Computed values

When Mg6Ni2Ag in P-3m1 is calculated with GGA-PBEsol, the K_0 is 64 GPa.
We ran r²SCAN on Nb4Ti3V2 in P-1 and found that its ⟨V_Bader⟩(Ti) is 13.3 Å3, its ⟨V_Bader⟩(Nb) is 20.2 Å3 and its ⟨V_Bader⟩(V) is 16.1 Å3.
We ran r2SCAN+rVV10 on the Ba2F5Tl(10-14) surface in R3m and found that its surface energy is 0.35 J/m2.
We ran r2SCAN+rVV10 shifted to the HSE06 gap on Ca6NP3 in R-3 and found that its long-wavelength limit of the optical refractive index n_∞ is 2.49, its optical permittivity ε_opt is 6.21, its index of refraction at 589 nm is 2.87, its static electronic birefringence is 0.013, its Δn at 589 nm is 0.028 and its direct optical absorption onset E_onset at 1 μm⁻¹ is 2.30 eV.
When the Ag2CdS3SeSn(111) surface in Cm (terminated by S over Sn, from the bulk band edges) is calculated with r2SCAN+rVV10, the conduction band minimum below the vacuum level is 5.16 eV.
We ran r2SCAN+rVV10 with HSE06 band edges on R-3m LaCuO2(01-12) on F-43m AlAs(110) and found that its valence band lineup (LaCuO2 measured from AlAs) is -1.49 eV and its conduction band lineup (LaCuO2 measured from AlAs) is 0.34 eV.
When MgO6WZn2 in R3 is calculated with r²SCAN, the constant-volume specific heat capacity at 298 K is 0.438 J g⁻¹ K⁻¹.
We ran r²SCAN on Ga2PtY8 in C2/m and found that its imaginary part of the dielectric constant due to interband transitions at 3 eV is 10 and its imaginary part of the dielectric constant due to interband transitions at 5 eV is 5.6.